| formula | symmetry | theory | resistivity–mean free path product along the worst axis [×10⁻¹⁶ Ω m²] |
|---|---|---|---|
| Mg$_2$Pd$_2$In | Immm | DFT-r2SCAN | 18.7 |